HfTiIr₂ in Imma / r2SCAN+SOC / volume of the conventional unit cell: 258.0 Å³ / number of formula units Z: 4 / volume per atom: 16.12 Å³
zinc-blende HgSe / r2SCAN+SOC / volume of the conventional unit cell (8 atoms): 235.9 Å³
InGa₅P₅Sb in P3m1 / GGA-PBE / volume of the conventional unit cell: 283.5 Å³ / number of atoms in the cell: 12
In6GaN6Sb in R3m / PET-OMAD-S (machine-learned potential) / volume of the conventional unit cell (hexagonal axes): 714.7 Å³ / number of formula units Z: 3 / volume per atom: 17.02 Å³